First-principles data

Calculations on the Pd7TlGe2 (100) surface (space group #12) (sites: 2) with the study of adsorption in the RPA (on RPBE's orbitals and structures) yield a RPA site energy difference for adsorbed H (atop minus most favorable other site) of 0.28 eV and a RPA energy of atop CO relative to its most stable non-atop site of 0.07 eV.